Calculated properties

Crystal, Symmetry, Theory, Result
Ga3Bi, P63/mmc, PET-OMAD-S (machine-learned potential), conventional cell volume 174.4 Å³; number of formula units Z 2
BaMg3Ga, P21/m, r2SCAN, conventional cell volume 277.5 Å³; number of formula units Z 2
SrRh4P3, P4/mmm, r2SCAN, conventional cell volume 133.5 Å³; number of formula units Z 1; volume per atom 16.69 Å³
Pt3Ru3GeSi2, P-62m, r2SCAN, conventional cell volume 128.9 Å³; number of formula units Z 1
BeGaAsTe, R3m, HSE06, conventional cell volume (hexagonal axes) 272.0 Å³; number of formula units Z 3
Pb2SnTiO6, P4/mmm, PBEsol, conventional cell volume 128.1 Å³; number of atoms in the cell 10
Y7Cu16TaO32, P1, r2SCAN+U, conventional cell volume (Z = 1) 616.0 Å³
rock-salt strontium monoselenide, -, r2SCAN, conventional cell volume 247.0 Å³; number of formula units Z 4
D03-ordered Fe3Co, -, r2SCAN, conventional cell volume (16 atoms) 182.9 Å³; volume per atom 11.43 Å³
RbBiHgF6, P312, r2SCAN, conventional cell volume (Z = 1) 189.9 Å³
K2LaAg(BO3)2, P21/c, r2SCAN, conventional cell volume (Z = 4) 705.1 Å³
CoMn3O8, P63mc, r2SCAN+U, conventional cell volume 236.4 Å³; number of formula units Z 2
Zr3Ni2AuAl3, P-62m, r2SCAN, conventional cell volume (Z = 1) 151.3 Å³; volume per atom 16.81 Å³
Nb2O5 (niobia), Cmmm, SevenNet-0+D3(BJ) (machine-learned potential), conventional cell volume 199.7 Å³; number of atoms in the cell 14
KCoMo2O8, P-3m1, r2SCAN, conventional cell volume 185.6 Å³; number of atoms in the cell 12; volume per atom 15.47 Å³
FeMg2TaO6, Fm-3m, MACE-MPA-0 (machine-learned potential), conventional cell volume 478.2 Å³; number of formula units Z 4
ZrNiZnAl, P-3m1, LDA, conventional cell volume (8 atoms) 119.3 Å³
ThFeNi4, Cmmm, r2SCAN, conventional cell volume 169.9 Å³; number of formula units Z 2; volume per atom 14.16 Å³
AgGaTe2 (silver gallium ditelluride), I-42d, PBE, conventional cell volume 503.6 Å³; number of atoms in the cell 16; volume per atom 31.47 Å³
MgAl2Si2As2, R-3m, HSE06+D3, "conventional cell volume (hexagonal axes, Z = 3) 422.1 Å³; volume per atom 20.10 Å³"
ZrTaGa4, Pmmm, r2SCAN, conventional cell volume (12 atoms) 201.1 Å³
TaNi6Zn, P-6m2, PBEsol, conventional cell volume (Z = 1) 91.37 Å³; volume per atom 11.42 Å³
PdCuO2, R-3m, HSE06, conventional cell volume (hexagonal axes) 133.4 Å³; number of formula units Z 3; volume per atom 11.12 Å³
GeSnO3, R3m, vdW-DF-cx, conventional cell volume (hexagonal axes) 212.8 Å³; number of formula units Z 3